- NiMnI2 [P-4m2]: r2SCAN+rVV10 total magnetic moment per formula unit 0.00 μB
- tetragonal Na4SnS4 [P-42_1c, no. 114]: r2SCANh total magnetic moment per formula unit 0.00 μB
- tetragonal SrAc5Te8 [I-4, no. 82]: r2SCAN+rVV10 total magnetic moment per formula unit 0.00 μB
- orthorhombic NaPdGa [Pnma, no. 62]: r²SCAN total magnetic moment per formula unit 0.00 μB
- Ba2ThZrO6 [Fm-3m]: r²SCAN total magnetic moment per formula unit 0.00 μB
- Sr2GaGe [Amm2]: r²SCAN total magnetic moment per formula unit 0.00 μB
- MnTh2N3 [Immm]: r²SCAN total magnetic moment per formula unit 0.00 μB
- Y4Ge3 [I-43d]: revTPSS total magnetic moment per formula unit 0.00 μB
- orthorhombic In5MnPt6 [Immm, no. 71]: r2SCAN+rVV10 (remark: another spin order may be lower) total magnetic moment per formula unit 4.56 μB
- trigonal KLiMnCl6 [P312, no. 149]: r²SCAN (remark: another spin order may be lower) total magnetic moment per formula unit 3.00 μB
- orthorhombic Sr2Ga2S5 [Pbca, no. 61]: r²SCAN total magnetic moment per formula unit 0.00 μB
- HgSnBi2 [Pmmn]: r2SCAN+rVV10 total magnetic moment per formula unit 0.00 μB
- monoclinic Fe5Mn2Ni5 [C2/m, no. 12]: GGA-PBEsol (remark: doubtful; another spin order may be lower) total magnetic moment per formula unit 8.57 μB
- VBr3 [P-1]: r2SCAN+U+rVV10 total magnetic moment per formula unit 2.0 μB
- NbTe2 [R3m]: r2SCAN+D4 (remark: the magnetic order is undecided) total magnetic moment per formula unit 0.89 μB
- monoclinic Fe6Al2GaB6 [C2/m, no. 12]: r²SCAN (remark: another spin order may be lower) total magnetic moment per formula unit 8.98 μB
- tetragonal MnFe2Ni [I4/mmm, no. 139]: LDA (remark: doubtful) total magnetic moment per formula unit 1.85 μB
- monoclinic LiMgCdAlS4 [Pc, no. 7]: r2SCAN+rVV10 total magnetic moment per formula unit 0.00 μB
- Co4C [Pm-3m]: PW91 total magnetic moment per formula unit 5.75 μB
- WN2H2 [P-3m1]: rev-vdW-DF2 total magnetic moment per formula unit 0.00 μB
- cubic Nb6InSn [Pm-3, no. 200]: r²SCAN (remark: the magnetic order is undecided) total magnetic moment per formula unit 1.1 μB
- LuCo2 [P63/mmc]: r²SCAN total magnetic moment per formula unit 2.57 μB
- Hf2ZrV2S10 [R3m]: GGA-PBEsol (remark: another spin order may be lower) total magnetic moment per formula unit 3.31 μB
- monoclinic MnFe3Co [Cm, no. 8]: GGA-PBEsol (remark: another spin order may be lower) total magnetic moment per formula unit 9.57 μB